{"formula": "GdCo2Ga9", "sg": "P6/mmm", "xc": "PBE+U", "unit cell volume [Å³]": 205.9, "number of atoms in the cell": 12}
{"formula": "TiWV2C4", "sg": "#12", "xc": "BEEF-vdW", "unit cell volume [Å³]": 154.5, "number of formula units Z": 2}
{"formula": "InAl2Sb3", "sg": "#8", "xc": "MACE-MPA-0 (machine-learned potential)", "conventional cell volume (Z = 2) [Å³]": 381.9, "volume per atom [Å³]": 31.83}
{"formula": "PbGe3Te12", "sg": "#139", "xc": "DFT (PBEsol)", "volume of the conventional unit cell [Å³]": 949.7, "number of formula units Z": 2, "volume per atom [Å³]": 29.68}
{"formula": "AlAm3O5", "sg": "#140", "xc": "r2SCAN meta-GGA", "volume of the unit cell [Å³]": 499.3, "number of atoms in the cell": 36}
{"formula": "LaAuO2", "sg": "#13", "xc": "r2SCAN meta-GGA", "unit cell volume [Å³]": 145.9, "number of atoms in the cell": 8}
{"formula": "Rb2KLuBr6", "sg": "#14", "xc": "r2SCAN+rVV10", "unit cell volume (Z = 2) [Å³]": 685.6}
{"formula": "rhombohedral antimony", "xc": "r2SCAN meta-GGA", "cell volume (hexagonal axes, 6 atoms) [Å³]": 189.0, "volume per atom [Å³]": 31.50}
{"formula": "Mg2CaBN3", "sg": "P63/mmc", "xc": "HSE06 hybrid DFT", "unit-cell volume [Å³]": 200.8, "number of formula units Z": 2, "volume per atom [Å³]": 14.34}
{"formula": "hexagonal YPdAl", "sg": "P-62m", "xc": "r2SCAN meta-GGA", "cell volume (Z = 3) [Å³]": 178.7}
{"formula": "pyroxene-type BiGaO3", "xc": "r2SCANh", "unit cell volume [Å³]": 276.6, "number of atoms in the cell": 20, "volume per atom [Å³]": 13.83}
{"formula": "ordered In0.4Ga0.6P", "sg": "#44", "xc": "r2SCAN meta-GGA", "unit cell volume (20 atoms) [Å³]": 446.4}
{"formula": "Y2PbTe", "sg": "#141", "xc": "r2SCAN+rVV10", "unit cell volume [Å³]": 480.2, "number of formula units Z": 4}
{"formula": "iron diarsenide", "sg": "#58", "xc": "r2SCAN meta-GGA", "unit cell volume (Z = 2) [Å³]": 90.00}
{"formula": "Ga2NAs", "sg": "P-4m2", "xc": "PET-OMAD-S+D3(BJ) (machine-learned potential)", "cell volume V [Å³]": 64.07, "number of atoms in the cell": 4}
{"formula": "GaSb3S2Se2Te2", "sg": "Cm", "xc": "rev-vdW-DF2", "volume of the unit cell (Z = 2) [Å³]": 543.1}